Computed values

Crystal, Symmetry, Method, Result
Ru2MoSi6, Immm, PBE, unit cell volume (Z = 2) 242.7 Å³
BaTi2O4, Cm, r2SCAN+U, unit cell volume (42 atoms) 541.4 Å³
delta-NiIn, -, r²SCAN, unit cell volume (2 atoms) 30.20 Å³
AlTi2O5, Cmcm, r2SCAN+U, unit cell volume 349.1 Å³; number of formula units Z 4; volume per atom 10.91 Å³
CdHg3S2TeSe, Amm2, r²SCAN, unit cell volume 466.3 Å³; number of atoms in the cell 16
Cr2PtAu5, I4/mmm, r2SCAN+rVV10, unit cell volume 261.6 Å³; number of formula units Z 2
SrTiO3, R-3, r2SCANh, unit cell volume (hexagonal axes) 393.9 Å³; number of atoms in the cell 30
WSi2, P6_3/mmc, rev-vdW-DF2, unit cell volume (6 atoms) 94.14 Å³; volume per atom 15.69 Å³
Pr2Cd3Sb4, P2_1/m, r2SCAN+rVV10, unit cell volume (Z = 2) 549.9 Å³
C2H8FN4O4P, Cc, r2SCAN+D3(BJ), unit cell volume (80 atoms) 726.3 Å³; volume per atom 9.079 Å³
double perovskite La2MgSnO6, -, r²SCAN, unit cell volume 259.4 Å³; number of atoms in the cell 20
BiIn3S6, P2_1/m, r2SCAN+rVV10, unit cell volume (20 atoms) 442.2 Å³; volume per atom 22.11 Å³
antiperovskite Co3CuN, -, PET-OMat-S (machine-learned potential), unit cell volume (5 atoms) 51.68 Å³
MoCo2Al, P4/mmm, r²SCAN, unit cell volume (Z = 1) 47.75 Å³
NaLiYb2F8, Cmcm, r²SCAN, unit cell volume 586.6 Å³; number of atoms in the cell 48
Ga2AlNP2, Imm2, r2SCAN+rVV10, unit cell volume (12 atoms) 198.7 Å³; volume per atom 16.56 Å³
Cs2Tl3IBr4, Cm, PET-MAD-S 1.6+D3(BJ) (machine-learned potential), unit cell volume 837.2 Å³; number of formula units Z 2
Rb3SrIO6, R3, r²SCAN, "unit cell volume (hexagonal axes, Z = 3) 631.6 Å³"
FeCo5Si2, P4/mmm, r²SCAN, unit cell volume 85.84 Å³; number of formula units Z 1
Mg2AsP3, C2, PBEsol, unit cell volume (12 atoms) 260.7 Å³
LiIrB, Pnma, r²SCAN, unit cell volume (Z = 4) 133.9 Å³
SnGa7, R3, PBE, unit cell volume (hexagonal axes) 492.1 Å³; number of formula units Z 3
Ta3Te5, C2/m, r2SCAN+rVV10, unit cell volume (32 atoms) 846.4 Å³; volume per atom 26.45 Å³
CuTe, P4_2/mnm, r²SCAN, unit cell volume 201.4 Å³; number of atoms in the cell 8
K2Bi2Fe2O7, P-3m1, PBE+U, unit cell volume 266.4 Å³; number of formula units Z 1; volume per atom 20.49 Å³
NaTlS2, R3m, PBEsol, unit cell volume (hexagonal axes) 267.0 Å³; number of atoms in the cell 12; volume per atom 22.25 Å³
Sc4GeTe3, Cmmm, r²SCAN, unit cell volume 392.3 Å³; number of formula units Z 2
RhPt, P4/mmm, PET-OMAD-S (machine-learned potential), unit cell volume 28.38 Å³; number of formula units Z 1
Mg2Cd2HgS5, Cm, PBEsol, unit cell volume (20 atoms) 478.2 Å³
Ba4Rh2Au2CN, I4/mmm, r²SCAN, unit cell volume 509.8 Å³; number of formula units Z 2
zinc-blende GaAs, F-43m, HSE06, unit cell volume 183.4 Å³; number of atoms in the cell 8; volume per atom 22.92 Å³
GeSb2S4, I-4m2, rev-vdW-DF2, unit cell volume (14 atoms) 323.5 Å³